First-principles data

Calculations on ZnNiHfO4 [Imma, no. 74] with r2SCAN+U yield a Néel temperature of 16 K, a mean-field critical temperature of 28 K, a paramagnetic Curie temperature θp of -2.1 K, a magnon energy bandwidth of 14 meV, a largest spin-wave velocity of 2.5 km s⁻¹ and a min. magnon speed of 0.48 km s⁻¹.
Calculations on LiMgCoF6 [P4_2nm, no. 102] with r2SCAN+U yield a Néel temperature of 0.46 K, a mean-field critical temperature of 6.9 K and a paramagnetic Curie temperature θp of -6.5 K.